Simulation summary

1. Li$_{2}$TlPuCl$_{8}$ (Cmmm): r²SCAN+rVV10 Tl–Cl nearest-neighbor distance 2.51 angstrom, Li–Cl nearest-neighbor distance 2.54 angstrom, Pu–Cl nearest-neighbor distance 2.64 angstrom